DFT results

| Formula | Symmetry | Case | Functional | Remark | Result |
|---|---|---|---|---|---|
| orthorhombic rubidium fluoroborate (RbBF4) | Pnma, #62 | - | r2SCAN | - | electron Frohlich coupling 6.58; mean longitudinal polar phonon 27 meV |
| CuSnSbO6 | P42nm | - | r2SCAN | - | distance to the next valence band of its spin 0.28 eV |
| orthorhombic Li2TiN2 | Pmma, #51 | - | HSE06 | - | theoretical least direct gap 2.80 eV |
| orthorhombic La2Pt3GaSi4 | Ibam, #72 | (101) face | r2SCAN | on (101), with the saddle 0.55 eV below the gas | barrier to splitting gaseous H2S in r2SCAN 0.00 eV |